{"formula": "MgLaHg2", "sg": "Fm-3m", "xc": "PET-MAD-S 1.6 (machine-learned potential)", "unit cell volume (16 atoms) [Å³]": 401.4}
{"formula": "AlB2-type VB2", "sg": "P6/mmm", "xc": "revPBE+D3", "volume of the conventional unit cell [Å³]": 22.38, "number of formula units Z": 1}
{"formula": "zirconium disulphide", "sg": "P63mc", "xc": "r²SCAN+rVV10", "cell volume (Z = 2) [Å³]": 138.8}
{"formula": "Mg2Pb3S4Se", "sg": "R3m", "xc": "PET-OMAD-S (machine-learned potential)", "volume of the unit cell (hexagonal axes, Z = 3) [Å³]": 881.3}
{"formula": "Ti2Mo2N3", "sg": "I4/mmm", "xc": "HSEsol", "volume of the unit cell (14 atoms) [Å³]": 143.9}
{"formula": "sodium hexafluorovanadate(III)", "sg": "P21/c", "xc": "r²SCAN+U", "unit cell volume (Z = 2) [Å³]": 246.6}
{"formula": "Ca2Ga3Zn", "sg": "Cm", "xc": "DFT (r2SCAN)", "unit cell volume [Å³]": 249.2, "number of atoms in the cell": 12}
{"formula": "ordered CaSn0.5Ge0.5SiO5", "sg": "P-1", "xc": "DFT (r2SCAN)", "unit-cell volume [Å³]": 184.3, "number of atoms in the cell": 16}
{"formula": "Li3La3TlIn2", "sg": "P-62m", "xc": "DFT (r2SCAN)", "conventional cell volume [Å³]": 249.7, "number of atoms in the cell": 9}
{"formula": "Cs3RbPb4", "sg": "Cc", "xc": "DFT (r2SCAN)", "cell volume V (32 atoms) [Å³]": 1602}
{"formula": "PtTe", "sg": "R3m", "xc": "hybrid DFT (HSE06)", "volume of the unit cell (hexagonal axes) [Å³]": 399.7, "number of formula units Z": 9}
{"formula": "Y5Ni2Zn", "sg": "I4/mcm", "xc": "DFT (r2SCAN)", "volume of the conventional unit cell (32 atoms) [Å³]": 759.0}